Within r²SCAN+rVV10, Ca3Cu4Ge4 (space group Immm) is found to have an E_surf for the lowest-energy termination of the most easily formed face of 0.73 J m⁻² and a work function of the most stable termination of the lowest-energy surface of 2.62 eV.